Q: What does r2SCAN meta-GGA give for Ir₃In₂Ga₂ (P4/mmm, No. 123)?
A: The unit-cell volume (7 atoms) is 114.9 Å³ and the volume per atom is 16.41 Å³.

Q: What does PET-OMat-S (machine-learned potential) give for ordered Mg₂AgAu₂In₀.₅Ga₀.₅ (P2/m, No. 10)?
A: The unit-cell volume (12 atoms) is 220.4 Å³ and the volume per atom is 18.37 Å³.